DFT results

compound & space group & functional & result \\
\hline
MgZnO2 & Pmc21 & rigid-ion Morse (force field) & unit cell volume 94.80 Å³; number of formula units Z 2 \\
CoNi5 & Cmmm & MEAM (force field) & unit cell volume 131.6 Å³; number of formula units Z 2 \\
TaTiC & Pnma, orthorhombic & r2SCAN & unit cell volume (12 atoms) 161.3 Å³ \\
TcPbO3 & Imma, orthorhombic & r2SCAN & unit cell volume 252.4 Å³; number of atoms in the cell 20 \\
Mg6GaSn & P4/mmm & optB88-vdW & unit cell volume (8 atoms) 171.4 Å³ \\
ordered Ga0.5Al0.5As & P3m1, trigonal & GFN1-xTB (tight binding) & unit cell volume 182.5 Å³; number of atoms in the cell 8; volume per atom 22.81 Å³ \\
Th2FeSe5 & C2/c, monoclinic & r2SCAN & unit cell volume (32 atoms) 789.4 Å³ \\
Ti5NiGa4 & P4/mmm & r2SCAN & unit cell volume 150.2 Å³; number of atoms in the cell 10 \\
BaScSn & P4/nmm & PBE & unit cell volume 206.9 Å³; number of atoms in the cell 6 \\
Ge4SiC3 & P3m1, trigonal & PBEsol & unit cell volume 118.2 Å³; number of formula units Z 1 \\
VCu2O5 & Pnnm, orthorhombic & r²SCAN+U & unit cell volume (Z = 4) 420.2 Å³ \\
Au2GeS3 & Cmc21, orthorhombic & r2SCAN & unit cell volume (Z = 4) 595.2 Å³ \\
Pb2CGe & Cm, monoclinic & PBEsol & unit cell volume 569.4 Å³; number of atoms in the cell 24 \\
CaMnO4Se & C2, monoclinic & r²SCAN+U & unit cell volume 1660 Å³; number of atoms in the cell 112; volume per atom 14.82 Å³ \\
CuTi2O5 & C2/m & r2SCAN & unit cell volume 179.8 Å³; number of atoms in the cell 16 \\
CaSrBaB2O6 & Cm, monoclinic & PBEsol & unit cell volume (22 atoms) 285.4 Å³ \\